Simulation summary

| Formula | Symmetry | Method | Energy width ΔE of the transparent range above the lowest plasmon resonance [eV] | Hyperbolic bandwidth [eV] | Chroma in the L*a*b* color space | Lightness L* | Color coordinate a* | Colour coordinate b* |
|---|---|---|---|---|---|---|---|---|
| Ti2MnO4 | Fd-3m | r²SCAN | 0.48 | 0.00 | 5 | 45 | -4 | 2 |
| Sr4La5C18 | C2/m | r²SCAN | 0.68 | 0.18 | 45 | 48 | 36 | 26 |